DFT results

crystal & symmetry & system & method & remark & result \\
\hline
Al$_4$Cr & - & (101) surface slab, about 12 Å thick ({215} on the underlying tetragonal axes), with Au for the outermost Al & rMS-RPBEl & - & WF 4.43 eV \\
HfKS$_2$F & No. 11 & - & r2SCAN shifted to the HSE06 gap & - & refractive index at 589 nm nearly parallel to a* 1.98; refractive index at 589 nm at 7° to the c axis 2.22; n$_b$(589 nm) 2.55 \\
AlSiS & No. 166 & - & r2SCAN+SOC & The undoped crystal's own electrons and holes change the coefficient by 10 μV/K or more up to 10¹⁸ per cm³ at 900 K, and the second set's often at heavier doping and lower temperature too. Those values hang on the gap, and on giving electrons and holes the same relaxation time. r2SCAN usually makes a gap too narrow. HSE06 gives these bands a gap of 1.47 eV & a-axis electrical conductivity per relaxation time σ/τ of the undoped material at 600 K 0.00033 ×10¹⁸ per Ω m s; a-axis electrical conductivity per relaxation time σ/τ of the undoped material at 900 K 0.020 ×10¹⁸ per Ω m s; σ$_c$/τ (undoped, 600 K) 9.3e-05 ×10¹⁸ per Ω m s; σ$_c$/τ (undoped, 900 K) 0.0056 ×10¹⁸ per Ω m s \\
Bi3O4F & C2/c & - & r2SCAN & - & m*$_{DOS}$ (electrons) 0.76 m₀; CB effective density of states at room temperature 1.7e+19 per cm³; energy separation between the two lowest conduction bands 0.26 eV; hole effective mass m$_p$* 2.7 m₀; DOS effective mass m*$_{DOS}$ (holes) 4.7 m₀; effective density of states for holes at room temperature 2.6e+20 per cm³ \\